## Na7Lu3Ti2O12 (space group P2)
HSE results
unit-cell volume: 292.6 Å³
number of atoms in the cell: 24

## AlCoMgO4 (space group No. 91)
r²SCAN results
unit cell volume: 263.8 Å³
number of atoms in the cell: 28

## CaMg3Ge8 (space group R-3m)
MACE-MPA-0 (machine-learned potential) results
volume of the unit cell (hexagonal axes, Z = 3): 789.7 Å³
volume per atom: 21.94 Å³

## La4Se3S (space group Pm-3m)
GGA-PBE results
unit cell volume: 221.9 Å³
number of formula units Z: 1
volume per atom: 27.73 Å³

## Ti5Zr (space group No. 38)
GGA-PBEsol results
unit-cell volume (Z = 2): 212.0 Å³

## CrH2O2 (space group No. 36)
rVV10 results
remark: not the ground state
unit cell volume: 186.2 Å³
number of formula units Z: 4

## Ca2O4Zr (space group No. 55)
r²SCAN results
unit cell volume: 185.2 Å³
number of atoms in the cell: 14

## Al3Gd10Ru (space group No. 194)
PBE+U results
unit cell volume: 790.7 Å³
number of atoms in the cell: 28

## CuF2H4O2 (space group No. 12)
r2SCAN+rVV10 results
cell volume V: 142.8 Å³
number of atoms in the cell: 18

## As2F2O6Zr (space group No. 164)
HSE06+D3 results
remark: doubtful: it relaxed to a cell whose proportions differ from the given one's by over 8%
unit-cell volume: 170.4 Å³
number of formula units Z: 1
volume per atom: 15.49 Å³

## RbAlO2 (rubidium aluminate) (space group No. 227)
WC results
unit-cell volume: 522.8 Å³
number of formula units Z: 8

## In3N2P (space group No. 156)
PET-OMat-S (machine-learned potential) results
unit-cell volume: 229.8 Å³
number of atoms in the cell: 12
volume per atom: 19.15 Å³